Computed values

Hartree-Fock run on Hf₂FeLiO₆ [#146], at the lattice parameters of LiFeTi₂O₆ finished: lowest Γ-point phonon frequency excluding acoustic modes (imaginary reported as negative) = 153.9 1/cm
GGA-PBEsol run on IrCrTa₂ [#123], -2.4% equibiaxial strain in (001) finished: lowest Γ-point phonon frequency excluding acoustic modes (imaginary reported as negative) = 108.3 1/cm